Calculated properties

According to DFT-r2SCAN, In3Cu3O8 (P21/c, No. 14) has a magnetization M of 0.00 Bohr magnetons per atom.
At the r²SCAN+rVV10 level, InSr3O (P63/mmc, No. 194) shows a magnetization M of 0.16 Bohr magnetons per atom.
At the DFT-r2SCAN level, Nb36ZnSr5O96 (C2, No. 5) shows a magnetization M of 0.00 Bohr magnetons per atom.
According to DFT-PBEsol, Co2WRu (Pmm2, No. 25) (1 + 1 superlattice) has a magnetization M of 0.04 Bohr magnetons per atom.
At the DFT (LDA) level, AlGaInMn3 (Pm, No. 6) shows a magnetization M of 1.29 Bohr magnetons per atom.
According to DFT-HSE06, ZnCo2Fe (Fm-3m, No. 225) has a magnetization M of 1.69 Bohr magnetons per atom.
At the DFT-r2SCAN level, Rh2FeSr2 (C2/c, No. 15) shows a magnetization M of 0.00 Bohr magnetons per atom.
At the vdW-DF-cx level, CoZn (Pmmn) (on the lattice of PdZn) shows a magnetization M of 0.74 Bohr magnetons per atom.
At the r²SCAN+U level, MoMgCa2O6 (P21/c, No. 14) shows a magnetization M of 0.00 Bohr magnetons per atom.
According to DFT-HSE06, the (11-20) surface of Na2TaVSe4 (P-6m2) (8.6 Å film) has a magnetization M of 0.25 Bohr magnetons per atom.
According to HSEsol, In15Cd8AgBr32 (Cm, No. 8) has a magnetization M of 0.00 Bohr magnetons per atom.
According to MS-B86bl, L12 Fe3Ga (Pm-3m) has a magnetization M of 1.78 Bohr magnetons per atom.
At the DFT-r2SCAN level, NiCo2Fe3Si2 (P-4m2, No. 115) shows a magnetization M of 1.41 Bohr magnetons per atom.
At the r²SCAN+U+rVV10 level, Ag4MnCl6F (F-43m) shows a magnetization M of 0.33 Bohr magnetons per atom.
According to r²SCAN+U+rVV10, vanadium(III) oxybromide (Pmmn, No. 59) has a magnetization M of 0.00 Bohr magnetons per atom.
According to DFT-r2SCAN, RhAc (Pnma, No. 62) has a magnetization M of 0.00 Bohr magnetons per atom.